Q: What does optPBE-vdW give for beta-indium monoselenide (+2% uniaxial strain along [0001])?
A: The elastic strain energy is 0.739 meV per atom and the σ_uniaxial (tensile > 0) is 0.417 GPa.

Q: What does GW (G₀W₀@r2SCAN) give for anti-Ruddlesden-Popper Sr4P2O?
A: The calculated E_g (direct) is 2.49 eV, the Z factor at the valence band edge is 0.75, the QP renormalization factor Z_CBM is 0.79, the calculated SOC-corrected band gap is 2.41 eV and the calculated direct band gap with SOC is 2.47 eV.

Task: estimate the r²SCAN result for hexagonal La3NiAlS7 [#173].
Answer: average La vibrational frequency ω_av 106 1/cm, average Ni vibrational frequency ω_av 142 1/cm, average Al vibrational frequency ω_av 340 1/cm and average S vibrational frequency ω_av 228 1/cm

Q: What does r²SCAN give for orthorhombic Y3RhC4 [#71]?
A: The wavelength at the reflectance minimum is 700 nm and the reflectance at the dip minimum is 38 %.